Within rev-vdW-DF2, Td-tungsten(IV) telluride (remark: the same as without the splitting, since it is a metal in rev-vdW-DF2) is found to have a highest phonon at Γ with LO-TO splitting of 231 cm⁻¹.